DFT results

Within WC, double perovskite LiLa2NbO6 is found to have a volume of the conventional unit cell of 254.0 Å³ and a number of formula units Z of 2.
Cd4Te3Se in Pm-3m, no. 221 was studied in PET-OMat-S (machine-learned potential), where its volume of the conventional unit cell equals 220.9 Å³ and its number of formula units Z equals 1.